At the HSE06 level, a pair made of F incorporated on the O sublattice and Sn incorporated on the Zn sublattice (F_O–Sn_Zn) in wurtzite ZnO (P6_3mc, hexagonal) shows an Eb for F_O⁺ + Sn_Zn²⁺ ⇌ (F_O-Sn_Zn)³⁺ (energy released on pairing) of -1.19 eV and an Eb for F_O⁺ + Sn_Zn⁺ + e⁻ ⇌ (F_O-Sn_Zn)⁺ (energy released on pairing) of 0.80 eV.
According to r2SCAN, a pair made of Ca incorporated on the Al sublattice and Ca incorporated on the Al sublattice (Ca_Al–Ca_Al) in corundum (Al2O3) has an Eb for Ca_Al⁰ + Ca_Al⁰ ⇌ (Ca_Al-Ca_Al)⁰ (energy released on pairing) of 0.43 eV, an Eb for Ca_Al⁻ + Ca_Al⁰ ⇌ (Ca_Al-Ca_Al)⁻ (energy released on pairing) of 0.42 eV and an Eb for Ca_Al⁻ + Ca_Al⁻ ⇌ (Ca_Al-Ca_Al)²⁻ (energy released on pairing) of -0.39 eV.
According to HSE06, a pair made of C incorporated on the Ga sublattice and interstitial N (C_Ga–N_i) in wurtzite GaN has an Eb for Fermi energy at the valence band edge (energy released on pairing) of 1.55 eV, an Eb for Fermi energy at mid-gap (energy released on pairing) of 2.25 eV, an Eb for Fermi energy at the conduction band edge (energy released on pairing) of 3.65 eV and an Eb for neutral pair from neutral constituents (energy released on pairing) of 4.25 eV.
At the HSE06 level, C on Si's site next to interstitial K in alpha-quartz SiO2 (P3221) shows an Eb for C_Si⁺ + K_i⁺ ⇌ (C_Si-K_i)²⁺ (energy released on pairing) of 0.10 eV, an Eb for C_Si⁰ + K_i⁺ ⇌ (C_Si-K_i)⁺ (energy released on pairing) of 0.25 eV and an Eb for C_Si⁰ + K_i⁰ ⇌ (C_Si-K_i)⁰ (energy released on pairing) of 2.35 eV.
According to HSE06, a pair made of C incorporated on the O sublattice and a H interstitial defect (C_O–H_i) in β-Ga2O3 (remark: the host may rearrange around C_O(+2)) has an Eb for C_O²⁺ + H_i⁺ ⇌ (C_O-H_i)³⁺ (energy released on pairing) of 0.21 eV.
At the HSE06 level, a pair made of Mg incorporated on the Ga sublattice and Si incorporated on the Ga sublattice (Mg_Ga–Si_Ga) in cubic GaP shows an Eb for Fermi energy at the valence band edge (energy released on pairing) of 0.38 eV, an Eb for Fermi energy at mid-gap (energy released on pairing) of 0.38 eV, an Eb for Fermi energy at the conduction band edge (energy released on pairing) of 0.38 eV and an Eb for neutral pair from neutral constituents (energy released on pairing) of 2.62 eV.
At the HSE06 level, interstitial F next to interstitial F in bixbyite In2O3 (Ia-3) (remark: F_i–F_i(0) can rearrange into a lower defect; F_i–F_i can rearrange into a lower defect; F_i can rearrange into a lower defect) shows an Eb for neutral pair from neutral constituents (energy released on pairing) of 0.12 eV.
At the HSE06 level, a pair made of Si incorporated on the Al sublattice and Zr incorporated on the Al sublattice (Si_Al–Zr_Al) in wurtzite AlN (remark: the host may rearrange around Si_Al–Zr_Al(-2)) shows an Eb for Fermi energy at the conduction band edge (energy released on pairing) of 1.48 eV.